{"formula": "monoclinic ordered Sr2AlGeAs0.5P0.5", "sg": "Pm", "xc": "r²SCAN", "cell volume [Å³]": 293.2, "number of atoms in the cell": 10}
{"formula": "NiPTe", "sg": "P3m1", "xc": "BEEF-vdW", "cell volume [Å³]": 57.73, "number of atoms in the cell": 3}